At the r²SCAN+rVV10 level, C18H20Cu2I2N2O4S2 (P-1) shows an electric field gradient Vzz at N of -6.62 ×10²¹ V/m², an EFG asymmetry parameter η at the N site of 0.12, a size of the N NMR quadrupolar coupling CQ of 3.27 MHz, a highest pure quadrupole resonance frequency of nitrogen of 2.55 MHz, an electric field gradient Vzz at Cu of -3.77 ×10²¹ V/m² and an EFG asymmetry parameter η at the Cu site of 0.41.
According to r²SCAN, Mo3PdPtN (P213) has a formation energy per atom of -0.3 eV per atom.